DFT results

Tl2Ag7Zn16Al7Te32 (space group Cm) by HSEsol => unit-cell volume (Z = 2) 3752 Å³
In4AlN3Sb2 (space group Imm2) by HSE06 => unit cell volume (Z = 2) 418.5 Å³
Cr4N (space group Pm-3m) by MS-PBEl => unit cell volume (5 atoms) 52.84 Å³
Ga4SnSe8 (space group R3m) by PBEsol => unit cell volume (hexagonal axes) 909.9 Å³, number of atoms in the cell 39, volume per atom 23.33 Å³
Nb4Mo10P7S14 (space group P321) by r2SCAN+rVV10 => cell volume V (Z = 2) 1219 Å³
Bi6TaO12 (space group R-3) by r2SCAN => unit cell volume (hexagonal axes, Z = 3) 874.4 Å³, volume per atom 15.34 Å³
Sr3Pt4Ge2 (space group C2/m) by r2SCAN => unit cell volume 420.2 Å³, number of atoms in the cell 18
MnFe2Co (space group Pmmm) by MEAM (force field) => unit cell volume (4 atoms) 47.06 Å³
diarsenic trioxide (space group R3m) by r2SCAN+D3(BJ) => unit cell volume (hexagonal axes) 270.0 Å³, number of formula units Z 3
Zr2Be2C3 (space group R-3m) by r2SCAN => volume of the conventional unit cell (hexagonal axes, 21 atoms) 220.3 Å³
MgNi2O3 (space group C2/m) by HSE06 => unit cell volume 220.7 Å³, number of atoms in the cell 24, volume per atom 9.196 Å³
Ce2CuS4 (space group I4/mmm) by SevenNet-0 (machine-learned potential) => volume of the conventional unit cell (Z = 2) 299.0 Å³
MgGaAlO4 (space group R3m) by MACE-MPA-0 (machine-learned potential) => unit cell volume (hexagonal axes, Z = 3) 220.2 Å³
NiPdTe2Se2 (space group Pm) by r2SCAN+rVV10 => cell volume 126.3 Å³, number of atoms in the cell 6
Ba4HfS6 (space group R-3c) by r2SCAN+rVV10 => unit-cell volume (hexagonal axes) 1861 Å³, number of atoms in the cell 66, volume per atom 28.20 Å³
HfGe3Si2N8 (space group R3m) by PBEsol => unit cell volume (hexagonal axes, Z = 3) 420.2 Å³
MgHgZn2S4 (space group P3m1) by PBE => cell volume 180.0 Å³, number of formula units Z 1
Sc2Ni3P4 (space group P-4m2) by r2SCAN => unit cell volume 125.0 Å³, number of atoms in the cell 9
TiPd5Ag2 (space group I4/mmm) by r2SCAN => unit cell volume (16 atoms) 246.9 Å³
Cu4FeS4 (space group I-42m) by r2SCAN => unit cell volume 299.5 Å³, number of atoms in the cell 18
MgAuBiTe3 (space group P21/m) by PBEsol => cell volume V 345.2 Å³, number of atoms in the cell 12
Lu2TeO6 (space group P2/c) by r2SCAN => unit cell volume (36 atoms) 436.7 Å³
H8N2ClF (space group F-43m) by PBEsol => conventional cell volume 360.2 Å³, number of atoms in the cell 48
IrCu2 (space group Immm) by r2SCAN => cell volume V 75.70 Å³, number of atoms in the cell 6